Calculated properties

Compound & Symmetry & System & Theory & Remark & Result \\
\hline
UTl$_3$Br$_2$Cl$_6$ & C2/m & - & r2SCAN+rVV10 shifted to the HSE06 gap & - & refractive index n$_{b}$ at 589 nm 1.71; principal refractive index at 589 nm (axis nearly normal to the ab plane) 1.80; refractive index at 589 nm in a direction 10° from the a axis 2.10 \\
Sr$_{2}$Ga$_{3}$ & Immm & - & r2SCAN & - & B$_{0}$ 40 GPa \\
Na4NpO4(OH)3·2H2O & P-1 & - & r2SCAN & - & stiffness coefficient c$_{44}$ 13.3 GPa; stiffness coefficient c$_{55}$ 21.5 GPa; stiffness coefficient c$_{66}$ 8.9 GPa; stiffness coefficient c$_{14}$ -2.3 GPa; stiffness coefficient c$_{15}$ 2.9 GPa; stiffness coefficient c$_{16}$ -0.2 GPa \\
Sr$_{3}$Se$_{2}$S & Immm & - & r2SCAN+rVV10 & - & electron effective mass 0.40 m_e \\
Y$_{4}$SbAs$_{2}$ & Cmcm & - & r2SCAN+rVV10 & - & electric field gradient asymmetry η at the antimony nucleus 0.85; magnitude of C$_{Q}$(Sb) 152 MHz; max. NQR freq. (Sb) 41.1 MHz \\
LiAgPb$_{2}$Br$_{6}$ & R3 & on the lattice of LiAgPb2Cl6 & TASK & - & computed smallest direct gap 4.022 eV \\
Mg$_{4}$As$_{3}$ & I$\bar{4}$3d & neutral Mg self-interstitial (Mg$_{i}$), 56-atom cell, Mg-rich & r2SCAN & - & formation energy 0.15 eV \\
TiRuRhSn & F$\bar{4}$3m & - & r2SCAN & - & CIELAB lightness 76; a* coordinate in CIELAB color space 2; b* -5; C*$_{ab}$ 6 \\
PrCuS2 & P21/c & - & r2SCAN shifted to the HSE06 gap & - & n(0) 2.79; high-frequency dielectric constant 7.80; index of refraction n for 589 nm light 3.17; static electronic birefringence 0.111; 589 nm birefringence 0.239; E$_{onset}$ (direct absorption, α = 1/μm) 2.12 eV \\
Co$_{2}$PdAl$_{3}$ & P4/mmm & - & HSE06 & - & V/N 12.2 Å3/atom \\
BaRu$_{2}$BGe$_{2}$ & P4/mmm & - & vdW-DF-C09 & - & near-Fermi-level density of states (DOS, window half-width ≈ 0.2 eV) 0.343 states/eV per atom \\
Pn$\bar{3}$m SiC$_{2}$N$_{4}$(111) (distorted by relaxation)/single-layer WS$_{2}$ junction & - & - & r2SCAN+rVV10 & carriers leaked into the film; this method missed its lab check & optical dielectric constant of the film along the surface normal 2.45 \\